Simulation summary

Within derived from HSE06, and from the study of doping limits (r2SCAN+rVV10, against HSE06's band edges), Mg2GeSe4 (Pnma, #62) is found to have a width of the Fermi-level window between the doping limits of 1.94 eV.